DFT results

When AlPt3 (R-3m) is calculated with r²SCAN+rVV10, the electronic density of states near the Fermi level (within about 0.4 eV) is 0.568 states/eV per atom.
When TiNbAlN (P-6m2) is calculated with HSE03, the electronic density of states near the Fermi level (within about 0.4 eV) is 0.381 states/eV per atom.
We ran GGA-PBEsol on Al4N2PSb (Cm) (remark: doubtful: the cells may differ in a second way, such as a distortion that only some of them made, so their differences needn't come from the stated change) and found that its electronic density of states near the Fermi level (within about 0.4 eV) is 0.195 states/eV per atom.
We ran HSEsol on neutral nickel on the platinum site (5-fold site) in Ca2Ge4NiPt3 (P-4m2) (30-atom host supercell) and found that its electronic density of states near the Fermi level (within about 0.4 eV) is 0.377 states/eV per atom.
We ran AM05 on carbon-site boron (site 1 of 8) in C8NbSi4Zr3 (Pm) (on 1 of 16 sublattice sites) and found that its electronic density of states near the Fermi level (within about 0.4 eV) is 0.172 states/eV per atom.
When GaGeIr2 (P21/c) (2:2 superlattice) is calculated with MS-B86bl, the electronic density of states near the Fermi level (within about 0.4 eV) is 0.300 states/eV per atom.
We ran AM05 on Al6CuIr2Pt3 (Cmmm) (using the Pt3Ni2CuAl6 cell parameters) and found that its electronic density of states near the Fermi level (within about 0.4 eV) is 0.307 states/eV per atom.
When cobalt-site iron in CCo2MnSc (P2/m) (on 1 of 12 sublattice sites) is calculated with r²SCAN, the electronic density of states near the Fermi level (within about 0.4 eV) is 0.624 states/eV per atom, the spin polarization near EF is -12.24 %, the net spin magnetic moment per cell is 21.82 μ_B and the largest atomic spin magnetic moment is 2.265 μ_B.
We ran vdW-DF3-opt2 on Cu2Mg3NiY6 (Cmmm) ((010) in-plane biaxial strain of +1%) and found that its electronic density of states near the Fermi level (within about 0.4 eV) is 0.863 states/eV per atom.
We ran GGA-PBEsol on iron-site cobalt in tetragonal FeSi2 (25% Co doping) and found that its electronic density of states near the Fermi level (within about 0.4 eV) is 0.435 states/eV per atom, its spin polarization near EF is 6.91 %, its net spin magnetic moment per cell is 0.959 μ_B and its largest atomic spin magnetic moment is 0.411 μ_B.
We ran HSE on Au5Ta (Amm2) and found that its electronic density of states near the Fermi level (within about 0.4 eV) is 0.303 states/eV per atom.
We ran HISS on a neutral iridium self-interstitial in Ge4Ir (C2/c) (30-atom host supercell) (remark: doubtful: the cells may differ in a second way, such as a distortion that only some of them made, so their differences needn't come from the stated change) and found that its electronic density of states near the Fermi level (within about 0.4 eV) is 0.145 states/eV per atom.
We ran HSEsol on Mg3SnZn2 (P4/mmm) (remark: doubtful) and found that its electronic density of states near the Fermi level (within about 0.4 eV) is 0.275 states/eV per atom.
When ReS2Se6Sn3 (P3m1) is calculated with HSE (remark: doubtful: the average over energy may be far from the value at the Fermi level itself, and can even change the other way), the electronic density of states near the Fermi level (within about 0.4 eV) is 0.180 states/eV per atom.
When a neutral H interstitial in Hf3NbV8 (Cm) (36-atom cell) is calculated with r²SCAN (remark: doubtful: the cells may differ in a second way, such as a distortion that only some of them made, so their differences needn't come from the stated change), the electronic density of states near the Fermi level (within about 0.4 eV) is 1.504 states/eV per atom.
We ran MS1 on PdS4SeTa2Te (Cm) and found that its electronic density of states near the Fermi level (within about 0.4 eV) is 0.139 states/eV per atom.
We ran GGA-PBEsol on a neutral Ru vacancy (site 2 of 2) in Sc5Ru4Ga (P4/mmm) (40-atom cell) and found that its electronic density of states near the Fermi level (within about 0.4 eV) is 0.671 states/eV per atom.
We ran r²SCAN on As substituting for P in Nb4InC2P (P-6m2) (1 in 4) and found that its electronic density of states near the Fermi level (within about 0.4 eV) is 0.397 states/eV per atom.
We ran GGA-PBEsol on GeSi8Sn3 (Cm) (uniaxial [001] strain of -1.5%) and found that its electronic density of states near the Fermi level (within about 0.4 eV) is 0.118 states/eV per atom, its E_strain is 1.522 meV per atom and its applied uniaxial stress (σ > 0 for tension) is -1.321 GPa.
We ran GGA-PBEsol on the (11-20) surface of AsSc2Te (P63/mmc) (t_film = 7.8 Å) and found that its electronic density of states near the Fermi level (within about 0.4 eV) is 0.559 states/eV per atom.
When 9R-BaO3Ru (uniaxial [1-100] strain of +0.75%) is calculated with GGA-PBEsol, the electronic density of states near the Fermi level (within about 0.4 eV) is 0.593 states/eV per atom, the E_strain is 0.296 meV per atom and the applied uniaxial stress (σ > 0 for tension) is 1.072 GPa.
We ran r²SCAN+rVV10 on a neutral titanium monovacancy (8-fold site) in MnRh2Ti3 (P4/mmm) (24-atom host supercell) and found that its electronic density of states near the Fermi level (within about 0.4 eV) is 0.433 states/eV per atom.
When zirconium-site tin in SiZr2 (I4/mcm) (on 1 of 16 sublattice sites) is calculated with r²SCAN-L, the electronic density of states near the Fermi level (within about 0.4 eV) is 0.580 states/eV per atom.
We ran GGA-PBEsol on Nb2Rh3Zn (P4/mmm) and found that its electronic density of states near the Fermi level (within about 0.4 eV) is 0.769 states/eV per atom.